Q: What does r2SCAN give for BaSr5Ca6 (C2/m)?
A: The energy above the convex hull is 31 meV/atom, the E_coh is 1.94 eV per atom, the D(E_F) is 0.94 per eV per atom, the bare electronic specific heat coefficient γ is 26.5 mJ/(mol K²) and the mass density is 2.23 g/cm³.